* K5CuSb2 in R-3m: r2SCAN+rVV10 specific heat at constant volume at 298 K 0.388 J/g·K
* alpha-PbO2-type manganese(II) fluoride: r2SCAN+U specific heat at constant volume at 298 K 0.706 J/g·K
* CoIn₂GeO₆ in R3: r2SCAN+U specific heat at constant volume at 298 K 0.419 J/g·K
* high-pressure clinoenstatite (MgSiO3) in C2/c: r2SCAN meta-GGA specific heat at constant volume at 298 K 0.795 J/g·K
* CsMnF₄·2H₂O in C2/c: r2SCAN+U specific heat at constant volume at 298 K 0.649 J/g·K
* Ba₅SrS₆ in C2/m: r2SCAN+rVV10 specific heat at constant volume at 298 K 0.297 J/g·K
* K₂LiVO₄ in C2/m: r2SCAN meta-GGA specific heat at constant volume at 298 K 0.779 J/g·K
* potassium gallium hydride (KGaH₄) in Pnma: r2SCAN meta-GGA specific heat at constant volume at 298 K 0.745 J/g·K